Calculated properties

Compound & Symmetry & Functional & Remark & Magnetic moment per formula unit [μB] \\
\hline
MoMnCu6 & P-6m2, #187 & hybrid DFT (HSE06) & not the ground state & 4.76 \\
Cd2Si2AsP3 & C2, #5 & r2SCAN+rVV10 & - & 0.00 \\
Na6Nb3SbO4(PO4)6 & P1, #1 & DFT (r2SCAN) & - & 0.00 \\
Sr2LaNpO6 & P21/c & r2SCAN+U & - & 0.00 \\
CrAl & Pnma, #62 & DFT (r2SCAN) & - & 0.00 \\
L12 CrPt3 & - & AM05 & - & 2.65 \\
Sr3NiAs2O9 & P-3m1, #164 & r2SCAN+SOC & another spin order may be lower & 2.01 \\
NiCl3 & R-3 & rev-vdW-DF2 & other calculations of this phase find no net moment & 1.0 \\
MgZnSe2 & Pmc21 & r2SCAN+rVV10 & - & 0.00 \\
beta-zinc oxalate & - & r2SCAN+rVV10 & - & 0.00 \\
Rb2Cu2SnTe4 & Ibam, #72 & r2SCAN+rVV10 & - & 0.00 \\
copper metavanadate (CuV2O6) & P-1, #2 & DFT (r2SCAN) & the magnetic order is undecided & 1.00 \\
vacancy-ordered double perovskite cesium platinum iodide & - & rev-vdW-DF2 & - & 0.00 \\
CrMoO6 & P4/mmm, #123 & DFT (PBE) & - & 0.24 \\
Hf2FeCu & P4/mmm, #123 & DFT (LDA) & - & 0.09 \\
lithium hexatitanate (Li2Ti6O13) & C2/m, #12 & DFT (r2SCAN) & - & 0.00 \\
VAu & P4/nmm, #129 & DFT (LDA) & - & 0.00 \\
Ca2NdRuO6 & Fm-3m & SOGGA11 & doubtful; another spin order may be lower & 0.74 \\
Hf2TiWO8 & Pmmm & r2SCAN+rVV10 & - & 0.00 \\
Tb2HfAl9 & P4/mmm, #123 & DFT (r2SCAN) & 4f moments left out & 0.00 \\
hexagonal manganese arsenide & - & DFT (PBE) & - & 2.9 \\
Ti3Pt5 & P2/m, #10 & DFT (PBEsol) & - & 0.00 \\
CoPt2Ni & P3m1, #156 & DFT (LDA) & another spin order may be lower & 3.17 \\
NaGaUCl6 & P-31c & r2SCAN+U & - & 2.00 \\